Computed values

compound & symmetry & functional & calculated direct gap Eg^dir [eV] & calculated band gap including spin-orbit coupling [eV] & calculated direct gap Eg,dir with spin-orbit coupling included [eV] \\
\hline
TlCd(NO₂)₃ & R3 & HSE06 & 3.89 & 3.67 & 3.69 \\